First-principles data

1. NaIrS2 in No. 156: DFT (PBEsol) unit cell volume (Z = 1) 77.07 Å³
2. CaSn2Se3 in No. 139: r2SCAN meta-GGA unit cell volume (12 atoms) 324.9 Å³
3. Ca4BiPO in I4mm: r2SCAN meta-GGA cell volume V 341.5 Å³, number of atoms in the cell 14
4. Sn2SeTe in R-3m: PET-OMAD-S (machine-learned potential) cell volume V (hexagonal axes) 685.1 Å³, number of formula units Z 6
5. Sb7O5F11 in No. 5: DFT (PBEsol) volume of the conventional unit cell (46 atoms) 673.5 Å³, volume per atom 14.64 Å³
6. InAlP2 in No. 115: DFT (PBE) unit-cell volume (4 atoms) 93.69 Å³, volume per atom 23.42 Å³
7. Sc7Ti4N12 in No. 12: r2SCAN meta-GGA unit cell volume 506.5 Å³, number of atoms in the cell 46, volume per atom 11.01 Å³
8. bcc sodium: PBEsol+SOC conventional cell volume (2 atoms) 71.69 Å³, volume per atom 35.85 Å³
9. Mn5Fe3 in R32: DFT (PBEsol) cell volume V (hexagonal axes, 24 atoms) 254.4 Å³
10. SrMn3O6 in R3: r2SCAN meta-GGA cell volume (hexagonal axes, 30 atoms) 386.1 Å³
11. K7GaAs2 in No. 71: r2SCAN meta-GGA cell volume (40 atoms) 2139 Å³
12. m-hafnia: MACE-MPA-0 (machine-learned potential) cell volume (Z = 4) 141.0 Å³, volume per atom 11.75 Å³
13. TiO2 in Pnma: Buckingham (force field) (remark: doubtful: it relaxed to a cell whose proportions differ from the given one's by over 8%) unit cell volume (12 atoms) 206.1 Å³
14. TaNbVN3 in No. 156: r2SCAN meta-GGA cell volume (6 atoms) 60.83 Å³, volume per atom 10.14 Å³
15. Sn3GeO8 in No. 8: SevenNet-0 (machine-learned potential) volume of the conventional unit cell 321.1 Å³, number of formula units Z 2
16. AgScTe3 in P21/m: r2SCAN+rVV10 cell volume (10 atoms) 289.6 Å³
17. Ca2LuSbO6 in No. 146: r2SCANh cell volume (hexagonal axes) 390.9 Å³, number of formula units Z 3
18. tantalum dioxide (TaO2) in No. 42: LDA+U unit cell volume (Z = 4) 146.4 Å³
19. Co2AlSn2 in No. 164: DFT (PBEsol) volume of the unit cell (5 atoms) 78.44 Å³
20. KNb5O13 in Pbcm: r2SCAN meta-GGA unit cell volume 1031 Å³, number of atoms in the cell 76
21. L12 Pt3Zn: DFT (PBEsol) unit cell volume (Z = 1) 58.20 Å³
22. MgBeSi2P4 in No. 82: LAK conventional cell volume 303.5 Å³, number of atoms in the cell 16, volume per atom 18.97 Å³
23. WPt6Ga in No. 123: PET-OMat-S (machine-learned potential) cell volume 124.3 Å³, number of atoms in the cell 8
24. Zr3ZnIn2 in No. 123: r2SCAN meta-GGA conventional cell volume 124.3 Å³, number of atoms in the cell 6